Simulation summary

Calculations on monoclinic InSn<sub>4</sub>Sb<sub>7</sub> (#11) with r2SCAN+rVV10 yield an avg. imaginary dielectric constant from band-to-band transitions (800–2500 nm) of 120.1, a volume-normalized absorption cross-section of a small spherical particle in water, averaged over λ = 700–1350 nm of 1.3 μm² per μm³ and a volume-normalized absorption cross-section of a small spherical particle in water, averaged over λ = 400–700 nm of 5.9 μm² per μm³.